Calculated properties

Task: estimate the PBE+U result for CaZrV2O8 in I-4m2.
Answer: conventional cell volume (24 atoms) 313.4 Å³

Q: What does WC give for InGa4PAs4 in R3m?
A: The conventional cell volume (hexagonal axes) is 712.6 Å³ and the number of formula units Z is 3.